First-principles data

* 15R-SiC in R3m, rhombohedral, 600 K: r2SCAN phonon thermal conductivity (κ$_{ph}$) 140 W/(m·K), lattice contribution to thermal conductivity in the isotopically pure limit 150 W/(m·K), lattice thermal conductivity κ$_L$ for 100 nm grains 62 W/(m·K), lattice contribution to the thermal diffusivity 42 mm²/s, isochoric volumetric heat capacity 3.33 MJ/(m³ K), C$_v$-weighted anharmonic phonon linewidth as % of frequency 0.37
* PdAlCrO6 in P42nm, at 300 K: r2SCAN phonon thermal conductivity (κ$_{ph}$) 27 W/(m·K), lattice contribution to thermal conductivity in the isotopically pure limit 28 W/(m·K), lattice thermal conductivity κ$_L$ for 100 nm grains 14 W/(m·K), lattice contribution to the thermal diffusivity 9.2 mm²/s, isochoric volumetric heat capacity 2.99 MJ/(m³ K), C$_v$-weighted anharmonic phonon linewidth as % of frequency 0.81
* chalcopyrite CuBS$_2$, 600 K: r2SCAN phonon thermal conductivity (κ$_{ph}$) 5.1 W/(m·K), lattice contribution to thermal conductivity in the isotopically pure limit 5.2 W/(m·K), lattice thermal conductivity κ$_L$ for 100 nm grains 3.0 W/(m·K), lattice contribution to the thermal diffusivity 1.9 mm²/s, isochoric volumetric heat capacity 2.75 MJ/(m³ K), C$_v$-weighted anharmonic phonon linewidth as % of frequency 3.4
* RbAuO$_2$ in Cmcm, orthorhombic, 600 K: r2SCAN phonon thermal conductivity (κ$_{ph}$) 2.1 W/(m·K), lattice contribution to thermal conductivity in the isotopically pure limit 2.1 W/(m·K), lattice thermal conductivity κ$_L$ for 100 nm grains 2.0 W/(m·K), lattice contribution to the thermal diffusivity 1.2 mm²/s, isochoric volumetric heat capacity 1.81 MJ/(m³ K), C$_v$-weighted anharmonic phonon linewidth as % of frequency 7.2
* Mg$_2$Co$_3$O$_8$ in P$\bar{1}$, triclinic, 300 K: r²SCAN+U κ$_{ph}$ ∥ a 22 W/(m·K), κ$_L$,b 22 W/(m·K), lattice thermal conductivity along [001] 16 W/(m·K)
* AgCrSnSe$_4$ in Imma, orthorhombic, 300 K: r2SCAN phonon thermal conductivity (κ$_{ph}$) 3.0 W/(m·K), lattice contribution to thermal conductivity in the isotopically pure limit 3.0 W/(m·K), lattice thermal conductivity κ$_L$ for 100 nm grains 1.7 W/(m·K), lattice contribution to the thermal diffusivity 1.8 mm²/s, isochoric volumetric heat capacity 1.65 MJ/(m³ K), C$_v$-weighted anharmonic phonon linewidth as % of frequency 1.9
* Ti2ZnN in P63/mmc, at 600 K: r2SCAN (remark: metallic, and in good metals electrons carry most of the heat; by r2SCAN, their part is 21 W/(m K) at 300 K; the lattice part leaves out scattering by electrons, so may be too high) phonon thermal conductivity (κ$_{ph}$) 4.4 W/(m·K), lattice contribution to thermal conductivity in the isotopically pure limit 4.4 W/(m·K), lattice thermal conductivity κ$_L$ for 100 nm grains 3.3 W/(m·K), lattice contribution to the thermal diffusivity 1.5 mm²/s, isochoric volumetric heat capacity 3.01 MJ/(m³ K), C$_v$-weighted anharmonic phonon linewidth as % of frequency 4.6
* Cu2ZnO4 in I41/a, at 600 K: r2SCAN κ$_{ph}$ ∥ a 4.1 W/(m·K), κ$_L$,b 4.1 W/(m·K), lattice thermal conductivity along [001] 5.2 W/(m·K)
* CdI2-type SiS$_2$, 600 K: r²SCAN+rVV10 phonon thermal conductivity (κ$_{ph}$) 11 W/(m·K), lattice contribution to thermal conductivity in the isotopically pure limit 11 W/(m·K), lattice thermal conductivity κ$_L$ for 100 nm grains 8.8 W/(m·K), lattice contribution to the thermal diffusivity 5.2 mm²/s, isochoric volumetric heat capacity 2.15 MJ/(m³ K), C$_v$-weighted anharmonic phonon linewidth as % of frequency 2.4
* Cu$_2$FeSiS$_4$ in Pmn2$_1$, orthorhombic, 300 K: r2SCAN κ$_{ph}$ ∥ a 5.8 W/(m·K), κ$_L$,b 5.7 W/(m·K), lattice thermal conductivity along [001] 6.5 W/(m·K)
* gamma-WO$_3$, 600 K: r2SCAN κ$_{ph}$ ∥ a 5.4 W/(m·K), κ$_L$,b 3.4 W/(m·K), lattice thermal conductivity along [001] 4.0 W/(m·K)
* BaB4S7 in Pmn21, at 300 K: r2SCAN κ$_{ph}$ ∥ a 4.4 W/(m·K), κ$_L$,b 6.4 W/(m·K), lattice thermal conductivity along [001] 6.7 W/(m·K)
* perovskite DyCoO$_3$, 300 K: r²SCAN+U phonon thermal conductivity (κ$_{ph}$) 10 W/(m·K), lattice contribution to thermal conductivity in the isotopically pure limit 10 W/(m·K), lattice thermal conductivity κ$_L$ for 100 nm grains 5.9 W/(m·K), lattice contribution to the thermal diffusivity 3.4 mm²/s, isochoric volumetric heat capacity 3.04 MJ/(m³ K), C$_v$-weighted anharmonic phonon linewidth as % of frequency 1.4
* Fe$_4$O$_3$F$_5$ in Cmcm, orthorhombic, 300 K: r²SCAN+U κ$_{ph}$ ∥ a 5.8 W/(m·K), κ$_L$,b 8.2 W/(m·K), lattice thermal conductivity along [001] 6.5 W/(m·K)
* PdSnS in P213, at 300 K: r2SCAN phonon thermal conductivity (κ$_{ph}$) 12 W/(m·K), lattice contribution to thermal conductivity in the isotopically pure limit 12 W/(m·K), lattice thermal conductivity κ$_L$ for 100 nm grains 5.2 W/(m·K), lattice contribution to the thermal diffusivity 6.1 mm²/s, isochoric volumetric heat capacity 1.97 MJ/(m³ K), C$_v$-weighted anharmonic phonon linewidth as % of frequency 0.61
* Na$_3$SbO$_4$ in P2/c, monoclinic, 300 K: r2SCAN phonon thermal conductivity (κ$_{ph}$) 3.3 W/(m·K), lattice contribution to thermal conductivity in the isotopically pure limit 3.3 W/(m·K), lattice thermal conductivity κ$_L$ for 100 nm grains 2.5 W/(m·K), lattice contribution to the thermal diffusivity 1.2 mm²/s, isochoric volumetric heat capacity 2.74 MJ/(m³ K), C$_v$-weighted anharmonic phonon linewidth as % of frequency 3.0
* RbV(SO$_4$)$_2$ in R$\bar{3}$, rhombohedral, 300 K: r²SCAN+U phonon thermal conductivity (κ$_{ph}$) 2.2 W/(m·K), lattice contribution to thermal conductivity in the isotopically pure limit 2.2 W/(m·K), lattice thermal conductivity κ$_L$ for 100 nm grains 1.9 W/(m·K), lattice contribution to the thermal diffusivity 1.1 mm²/s, isochoric volumetric heat capacity 1.94 MJ/(m³ K), C$_v$-weighted anharmonic phonon linewidth as % of frequency 3.3
* Ta$_2$RuPtSn$_2$ in I$\bar{4}$2d, tetragonal, 600 K: r2SCAN κ$_{ph}$ ∥ a 6.1 W/(m·K), κ$_L$,b 6.1 W/(m·K), lattice thermal conductivity along [001] 5.7 W/(m·K)
* Mg$_{30}$CdZnO$_{32}$ in P4/mmm, tetragonal, 300 K: r2SCAN κ$_{ph}$ ∥ a 22 W/(m·K), κ$_L$,b 22 W/(m·K), lattice thermal conductivity along [001] 20 W/(m·K)